Computed values

[r2SCAN] Na7O2I2Cl [I4/mmm]: V_zz(O) = -0.177 ×10²¹ V/m², η_Q(O) = 0.00, magnitude of e²qQ/h at the O site = 0.109 MHz, highest pure quadrupole resonance frequency of oxygen = 0.033 MHz, V_zz(I) = 0.88 ×10²¹ V/m², η_Q(I) = 0.00
[r2SCAN] alpha-VIr [Cmmm]: avg. Im ε_inter for λ from 800 to 2500 nm = 28
[PBEsol] IrNi₃B₂, (100) thin film, ~11 Å thick ({111} of the parent cubic lattice), outermost Ir replaced by Co: ⟨d_NN⟩ = 2.054 Å, z_max − z_min of the atomic positions = 9.567 Å, minimum distance d_min from a substitution site to any atom in the rest of the slab = 2.077 Å
[r2SCAN] TiAuGa [F-43m] (remark: without LO-TO splitting): highest-frequency Γ mode without LO–TO splitting = 229 1/cm
[r2SCAN] orthorhombic LaMg₇Zn₅ [Imm2]: temperature coefficient of resistivity at 300 K = 0.36 % per K, ρ(77 K) = 2.4 uOhm cm, resistivity of a 8 nm nanowire along the most favorable of the three axes at 300 K = 16 uOhm cm, current-weighted carrier mean free path ℓ (300 K) = 15 nm, transport relaxation time τ_tr (Drude model, 300 K) = 17 fs, κ_e (Wiedemann–Franz, 300 K) = 52 W/m-K
[PBEsol+D3] monoclinic ordered AgAl₀.₂₅Ga₀.₇₅Te₂ [C2]: hole effective mass (harmonic mean over directions) = 0.121 m_e
[r2SCAN] orthorhombic Ba₃Ag₄Ge₄ [Immm]: N(E_F) = 0.50 per eV per atom
[r²SCAN+rVV10] zinc-blende ZnSe [F4̄3m]: net magnetic moment μ = 0.00 μ_B/atom